mBEEF run on ZrAuAl in Amm2 finished: volume of the unit cell = 108.8 Å³, number of atoms in the cell = 6, volume per atom = 18.14 Å³
PET-OMat-S (machine-learned potential) run on half-Heusler CuMgBi in F-43m finished: cell volume V (Z = 4) = 265.8 Å³
HSE06 run on Sc6Ru3Pt2 in Immm finished: volume of the unit cell (Z = 2) = 393.4 Å³
r2SCAN run on AgNiIn in I4mm finished: volume of the unit cell = 96.28 Å³, number of formula units Z = 2